DFT results

hexagonal V-Cu-Al compound V2CuAl3 (P63/mmc)
functional: r2SCAN
atomization energy per atom: 4.32 eV/atom
ρ: 4.76 g/cm3

monoclinic HfO2 (P21/c), C on O's site next to C on O's site
functional: HSE06
remark: a level of C_O–C_O may be missing
E_bind for C(O)[+] + C(O)[+] → (C(O)–C(O))[2+] (energy released on pairing): 6.24 eV
E_bind for C(O)[0] + C(O)[+] → (C(O)–C(O))[+] (energy released on pairing): 5.77 eV
E_bind for C(O)[-] + C(O)[+] → (C(O)–C(O))[0] (energy released on pairing): 4.98 eV
E_bind for C(O)[2-] + C(O)[+] → (C(O)–C(O))[-] (energy released on pairing): 3.81 eV
E_bind for C(O)[-] + C(O)[-] → (C(O)–C(O))[2-] (energy released on pairing): 2.53 eV
E_bind for C(O)[2-] + C(O)[2-] → (C(O)–C(O))[4-] (energy released on pairing): -1.09 eV

Ag2MgGeS4 (I-42m), on the lattice of K2MgGeS4
functional: B1WC
calculated E_g: 1.39 eV

monoclinic C4H12Cu2F4N2O4 (C2/c)
functional: r²SCAN+rVV10
elastic constant C11: 44.1 GPa
elastic constant C12: 14.7 GPa
elastic constant C13: 12.1 GPa
elastic constant C22: 63.8 GPa
elastic constant C23: 22.5 GPa
elastic constant C33: 28.7 GPa

chalcopyrite BeSiN2 (I-42d), N self-interstitial
functional: r²SCAN with HSE06 band edges
remark: further charges may be stable
number of unpaired spins in charge state +3: 0.00
number of unpaired spins in charge state +2: 1
number of unpaired spins in charge state +1: 2
number of unpaired spins in charge state 0: 1
number of unpaired spins in charge state -1: 0.00

monoclinic BaCu2(AsO4)2 (P21/c)
functional: HSE06
maximum absolute site-projected moment within Cu spheres: 0.77 μB

Co3Pt (P-6m2)
functional: EAM (force field)
mean atomic volume: 12.0 Å^3/atom

Y3TaO7 (C2221), Y on Ta's site
functional: r²SCAN with HSE06 band edges
ZPL energy for electron capture by the -1 charge state: 3.85 eV
reorganization energy for electron capture by the q = -1 defect: 1.37 eV
mean phonon energy ħω for electron capture at q = -1: 54 meV
lower limit of the Huang-Rhys parameter for electron capture at q = -1: 25.6
classical barrier height E_b for radiationless electron capture at defect charge -1: 1.12 eV
peak photon energy emitted if electron capture by the -1 charge state is radiative: 2.48 eV

tetragonal calcium nickel silver germanide CaNiAgGe (P4/nmm)
functional: r2SCAN
D(E_F): 0.63 per eV per atom

RbCrTe2 (R3m)
functional: r²SCAN+rVV10
size of the spin moment per chromium atom with spin-orbit interaction included: 3.25 μB
size of the spin moment per tellurium atom with spin-orbit interaction included: 0.15 μB
total spin magnetization with SOC: 3.01 μB per formula unit

MgBeSe2 (Cm)
functional: r2SCAN
remark: signs depend on the cell's orientation
lattice-mediated part of the Pockels coefficient r42: -0.98 pm/V
lattice-mediated part of the Pockels coefficient r23: -0.84 pm/V
lattice-mediated part of the Pockels coefficient r11: 0.86 pm/V
lattice-mediated part of the Pockels coefficient r62: -0.47 pm/V
lattice-mediated part of the Pockels coefficient r33: 0.11 pm/V
lattice-mediated part of the Pockels coefficient r13: 0.23 pm/V

monoclinic barium lanthanum aluminum phosphide Ba2LaAl2P4 (C2/m)
functional: r²SCAN+rVV10
maximum ρλ over the transport axes: 90.1 ×10⁻¹⁶ Ω m²

Pa(SeO3)2F (C2/c)
functional: HSE06
calculated E_g: 4.37 eV

Y4AgSe2S (P2/m)
functional: r2SCAN
absorption cross section per particle volume (C_abs/V) for a small sphere immersed in water, 400 to 700 nm: 30 μm²/μm³
absorption cross section per particle volume (C_abs/V) for a small sphere immersed in water, 700 to 1350 nm: 9.5 μm²/μm³

orthorhombic lead uranium oxide PbUO4 (Pbcm), O vacancy, site 8e at 0.3 0.09 0.58
functional: r²SCAN with HSE06 band edges
remark: further charges may be stable
ZPL energy for electron capture by the +2 charge state: 1.63 eV
reorganization energy for electron capture by the q = +2 defect: 0.59 eV
classical barrier height E_b for radiationless electron capture at defect charge +2: 0.46 eV
peak photon energy emitted if electron capture by the +2 charge state is radiative: 1.04 eV

4H-SiC(000-1)/TiC(111) heterointerface with B atoms occupying Si sites, 3.05×10¹⁴ per cm²
functional: HSE06
remark: the cell has a built-in field; a lone dopant may differ; an idealized interface; the same calculation in r2SCAN failed its lab check on Si and Ge
electron barrier height: 1.12 eV
p-type Schottky barrier height: 2.02 eV

orthorhombic Sc-Ru-Al compound Sc5RuAl2 (Pbam)
functional: r2SCAN
intraband plasma frequency: 2.33 eV
Fermi velocity v_F (rms): 2.49 ×10⁵ m/s
ρλ: 24.2 ×10⁻¹⁶ Ω m²
lowest plasma frequency ω_p: 1.96 eV
maximum plasma frequency: 2.54 eV
best-axis ρλ: 19.9 ×10⁻¹⁶ Ω m²

hexagonal indium tantalum selenide In2Ta3Se6 (P-6m2)
functional: r²SCAN+rVV10
D(E_F): 0.29 per eV per atom

rhombohedral thallium strontium rhodium oxide TlSr3RhO6 (R-3c)
functional: r2SCAN
mean atomic volume: 14.3 Å^3/atom

Sr3GeO (Pnma), holes
functional: HSE06 + SOC
S at carrier concentration 1e+18 cm⁻³ and T = 600 K: 509 μV K⁻¹
S at carrier concentration 1e+19 cm⁻³ and T = 600 K: 318 μV K⁻¹
S at carrier concentration 1e+20 cm⁻³ and T = 600 K: 156 μV K⁻¹

P213 RhSi(110) on Pnma SrNbO3(100)
functional: r²SCAN+rVV10
work per unit area to separate the interface into two free surfaces: 2.12 J/m²
shortest interatomic distance across the interface: 1.72 angstrom
contact potential V_c: 2.81 eV

tetragonal V-Cr-Mn compound V4CrMn3 (P4/mmm), W atom occupying a Cr lattice site, 1 in 4
functional: HSE06
substitutional energy: -0.27 eV

La4AgIn (P4/mmm)
functional: r2SCAN
n(La 5d) per atom summed over filled states: 2.2
centre of gravity of the occupied La 5d states with respect to the Fermi energy: -1.15 eV
n(La 4f) per atom summed over filled states: 0.1
centre of gravity of the occupied La 4f states with respect to the Fermi energy: -0.79 eV
n(Ag 4d) per atom summed over filled states: 9.7
centre of gravity of the occupied Ag 4d states with respect to the Fermi energy: -4.92 eV

monoclinic magnesium tin selenide MgSn2Se4 (C2/m), at 300 K
functional: r²SCAN+rVV10
frequency at 50% cumulative lattice thermal conductivity for 100 nm grains: 41 cm^-1
frequency at 90% cumulative lattice thermal conductivity for 100 nm grains: 115 cm^-1

hexagonal Nb-Rh-Al compound NbRhAl (P63/mmc)
functional: r2SCAN
bulk modulus B: 196 GPa

orthorhombic Ti-Sn-Bi compound Ti6SnBi (Amm2)
functional: r2SCAN
net magnetization: 0.00 Bohr magnetons per atom

orthorhombic magnesium zinc oxide MgZn2O3 (Imm2)
functional: r2SCAN
average Bader volume of Mg: 5.0 Å3
average Bader volume of Zn: 10.7 Å3
average Bader volume of O: 14.8 Å3

rhombohedral yttrium bismuth oxide YBi3O6 (R3)
functional: HSE06
calculated direct gap E_g^dir: 3.69 eV

orthorhombic manganese boride MnB (Cmcm)
functional: Meep, on r²SCAN
contrast for dense lines and spaces on the mask: 95.9 %
mask's best-focus shift between two pitches: 6.1 nm

trigonal calcium lanthanum magnesium germanide CaLaMg2Ge2 (P-3m1)
functional: r2SCAN
remark: metallic, and in good metals electrons carry most of the heat
bulk/shear modulus ratio: 1.35
longitudinal sound velocity v_L: 4.92 km s⁻¹
transverse elastic wave velocity v_t: 3.00 km s⁻¹
average acoustic velocity: 3.32 km s⁻¹
Θ_D: 344 K
minimum lattice contribution to the thermal conductivity: 0.74 W/m-K

rhombohedral Cd12Zn4OTe15 (R3m), (32-51) surface
functional: r2SCAN
remark: perhaps lowered by a distortion
γ_surf: 0.40 J/m²

tetragonal strontium calcium palladium germanide SrCaPd5Ge2 (P4/mmm)
functional: r2SCAN
bulk modulus B: 92 GPa